{"compound": "Tl2PuBr2Cl4", "space_group": "C2/m", "method": "r2SCAN+U", "onset of opposite-spin states below the top of the valence band [eV]": 0.17, "conduction band edge splitting ΔEc between spin channels [eV]": 1.10}
{"compound": "NaEu(C2O4)(SO3)·3H2O", "space_group": "P-1", "method": "r2SCAN+rVV10", "onset of opposite-spin states below the top of the valence band [eV]": 0.14, "conduction band edge splitting ΔEc between spin channels [eV]": 3.27}
{"compound": "Rb3K3CrBr8", "space_group": "C2/m", "method": "r2SCAN+U+rVV10", "onset of opposite-spin states below the top of the valence band [eV]": 1.69, "conduction band edge splitting ΔEc between spin channels [eV]": 1.54}
{"compound": "C30H26MnN4O4S2", "space_group": "P-1", "method": "r2SCAN+rVV10", "onset of opposite-spin states below the top of the valence band [eV]": 0.77, "conduction band edge splitting ΔEc between spin channels [eV]": 0.02}
{"compound": "TiVO4", "space_group": "Cm", "method": "r2SCAN+U", "onset of opposite-spin states below the top of the valence band [eV]": 1.56, "conduction band edge splitting ΔEc between spin channels [eV]": 0.41}
{"compound": "CuMnFeO4", "space_group": "P4122", "method": "r2SCAN+U", "onset of opposite-spin states below the top of the valence band [eV]": 0.39, "conduction band edge splitting ΔEc between spin channels [eV]": 1.34}
{"compound": "Rb2NaNpBr6", "space_group": "P21/c", "method": "r2SCAN+U", "onset of opposite-spin states below the top of the valence band [eV]": 1.61, "conduction band edge splitting ΔEc between spin channels [eV]": 0.80}
{"compound": "Ac3NpO7", "space_group": "Cmcm", "method": "r2SCAN+U", "onset of opposite-spin states below the top of the valence band [eV]": 1.04, "conduction band edge splitting ΔEc between spin channels [eV]": 0.53}
{"compound": "CsNpF6", "space_group": "R-3", "method": "r2SCAN+U", "onset of opposite-spin states below the top of the valence band [eV]": 2.02, "conduction band edge splitting ΔEc between spin channels [eV]": 0.50}
{"compound": "Ni2MnF6", "space_group": "P-31m", "method": "r2SCAN+U", "onset of opposite-spin states below the top of the valence band [eV]": 1.32, "conduction band edge splitting ΔEc between spin channels [eV]": 0.49}
{"compound": "C12H14CoN4O6", "space_group": "P-1", "method": "r2SCAN+rVV10", "onset of opposite-spin states below the top of the valence band [eV]": 0.17, "conduction band edge splitting ΔEc between spin channels [eV]": 0.01}
{"compound": "Sr6ScCr(BO3)6", "space_group": "R-3", "method": "r2SCAN+U", "onset of opposite-spin states below the top of the valence band [eV]": 0.54, "conduction band edge splitting ΔEc between spin channels [eV]": 0.62}
{"compound": "EuYCuSeS2", "space_group": "Cmcm", "method": "r²SCAN", "onset of opposite-spin states below the top of the valence band [eV]": 1.22, "conduction band edge splitting ΔEc between spin channels [eV]": 0.05}
{"compound": "C14H22Cl4N2NiO10", "space_group": "P-1", "method": "r2SCAN+rVV10", "onset of opposite-spin states below the top of the valence band [eV]": 0.22, "conduction band edge splitting ΔEc between spin channels [eV]": 0.29}
{"compound": "LuYCr2O8", "space_group": "F222", "method": "r2SCAN+U", "onset of opposite-spin states below the top of the valence band [eV]": 2.09, "conduction band edge splitting ΔEc between spin channels [eV]": 0.66}
{"compound": "mozartite CaMnSiO4(OH)", "method": "r2SCAN+U", "onset of opposite-spin states below the top of the valence band [eV]": 1.88, "conduction band edge splitting ΔEc between spin channels [eV]": 1.46}
{"compound": "CuAm2(SO4)2(TeO3)2", "space_group": "P-1", "method": "r2SCAN+U", "onset of opposite-spin states below the top of the valence band [eV]": 1.39, "conduction band edge splitting ΔEc between spin channels [eV]": 2.39}
{"compound": "Cu3GaF8", "space_group": "P21", "method": "r2SCAN+U", "onset of opposite-spin states below the top of the valence band [eV]": 0.97, "conduction band edge splitting ΔEc between spin channels [eV]": 1.72}
{"compound": "HgCr2O4", "space_group": "Fd-3m", "method": "r2SCAN+U", "onset of opposite-spin states below the top of the valence band [eV]": 0.90, "conduction band edge splitting ΔEc between spin channels [eV]": 0.41}
{"compound": "Sr2Eu(PO4)2", "space_group": "R-3m", "method": "r²SCAN", "onset of opposite-spin states below the top of the valence band [eV]": 5.01, "conduction band edge splitting ΔEc between spin channels [eV]": 0.29}
{"compound": "NaTl2UCl6", "space_group": "C2/m", "method": "r2SCAN+U", "onset of opposite-spin states below the top of the valence band [eV]": 2.88, "conduction band edge splitting ΔEc between spin channels [eV]": 0.03}
{"compound": "Fe6O7F5", "space_group": "P1", "method": "r2SCAN+U", "onset of opposite-spin states below the top of the valence band [eV]": 0.10, "conduction band edge splitting ΔEc between spin channels [eV]": 1.35}
{"compound": "BaNi2F6", "space_group": "P-31m", "method": "r2SCAN+U", "onset of opposite-spin states below the top of the valence band [eV]": 0.18, "conduction band edge splitting ΔEc between spin channels [eV]": 0.33}
{"compound": "Eu2Zn(BO3)2", "space_group": "C2/m", "method": "r²SCAN", "onset of opposite-spin states below the top of the valence band [eV]": 4.21, "conduction band edge splitting ΔEc between spin channels [eV]": 0.11}
{"compound": "CuCdGe2O6", "space_group": "C2/c", "method": "r2SCAN+U", "onset of opposite-spin states below the top of the valence band [eV]": 0.12, "conduction band edge splitting ΔEc between spin channels [eV]": 0.74}
{"compound": "Ba2Np2O7", "space_group": "Imma", "method": "r2SCAN+U", "onset of opposite-spin states below the top of the valence band [eV]": 1.42, "conduction band edge splitting ΔEc between spin channels [eV]": 0.72}
{"compound": "Ba2CaCuCr2F14", "space_group": "C2/c", "method": "r2SCAN+U", "onset of opposite-spin states below the top of the valence band [eV]": 1.47, "conduction band edge splitting ΔEc between spin channels [eV]": 2.48}
{"compound": "K2NpCl6", "space_group": "C2/m", "method": "r2SCAN+U", "onset of opposite-spin states below the top of the valence band [eV]": 0.69, "conduction band edge splitting ΔEc between spin channels [eV]": 0.67}
{"compound": "CsVF5", "space_group": "C2/c", "method": "r2SCAN+U", "onset of opposite-spin states below the top of the valence band [eV]": 2.28, "conduction band edge splitting ΔEc between spin channels [eV]": 0.70}
{"compound": "Na9FeMo6O24", "space_group": "R-3", "method": "r2SCAN+U", "onset of opposite-spin states below the top of the valence band [eV]": 0.23, "conduction band edge splitting ΔEc between spin channels [eV]": 1.38}
{"compound": "Li2Ni3GaO8", "space_group": "C2/m", "method": "r2SCAN+U", "onset of opposite-spin states below the top of the valence band [eV]": 0.95, "conduction band edge splitting ΔEc between spin channels [eV]": 0.02}
{"compound": "Na2TlCeI6", "space_group": "R3", "method": "r2SCAN+U", "onset of opposite-spin states below the top of the valence band [eV]": 0.18, "conduction band edge splitting ΔEc between spin channels [eV]": 0.89}